Ag3In9Sr (C2/m, no. 12) | r2SCAN meta-GGA | elastic constant C46 -4.0 GPa
C10H22MgO2 (C2/c, no. 15) | r2SCAN+rVV10 | elastic constant C46 -1.7 GPa
KCa2(HPO4)(H2PO4)3·2H2O (P1, no. 1) | r2SCAN meta-GGA | elastic constant C45 2.2 GPa | elastic constant C46 3.0 GPa | elastic constant C56 6.3 GPa
Au2BaSe4Sn (I222, no. 23) | r2SCAN+rVV10 | elastic constant C44 6.9 GPa | elastic constant C55 12.8 GPa | elastic constant C66 18.0 GPa
GdCl3·6H2O (P2/c, no. 13) | r2SCAN+rVV10 | elastic constant C44 7.3 GPa | elastic constant C55 11.5 GPa | elastic constant C66 13.3 GPa | elastic constant C15 3.9 GPa | elastic constant C25 1.5 GPa | elastic constant C35 -2.1 GPa
Co3NiTe8 (R-3m, no. 166) | r2SCAN+rVV10 | elastic constant C11 106 GPa | elastic constant C12 40.5 GPa | elastic constant C13 20.0 GPa | elastic constant C33 58.5 GPa | elastic constant C44 4.0 GPa | elastic constant C14 -2.2 GPa
CaFe2O4-type BaLa2O4 | r2SCAN meta-GGA | elastic constant C44 46.2 GPa | elastic constant C55 39.5 GPa | elastic constant C66 38.5 GPa
B3MoNiW2 (Cmcm, no. 63) | r2SCAN meta-GGA | elastic constant C44 209 GPa | elastic constant C55 240 GPa | elastic constant C66 247 GPa
AgCu2SeTe (P2_1/m, no. 11) | r2SCAN meta-GGA | elastic constant C44 5.0 GPa | elastic constant C55 5.0 GPa | elastic constant C66 8.0 GPa | elastic constant C15 3.6 GPa | elastic constant C25 3.8 GPa | elastic constant C35 1.6 GPa
Ag4Ba2Ga3In (P-4m2, no. 115) | r2SCAN meta-GGA | elastic constant C11 85.2 GPa | elastic constant C13 51.1 GPa | elastic constant C33 60.1 GPa | elastic constant C44 17.5 GPa | elastic constant C66 6.9 GPa
Al8MoW2 (C2/m, no. 12) | r2SCAN meta-GGA | elastic constant C46 -19.7 GPa
Ga2MnS2Se2 (P1, no. 1) | r2SCAN meta-GGA | elastic constant C11 58.5 GPa | elastic constant C12 27.6 GPa | elastic constant C13 35.4 GPa | elastic constant C22 59.5 GPa | elastic constant C23 35.4 GPa | elastic constant C33 63.5 GPa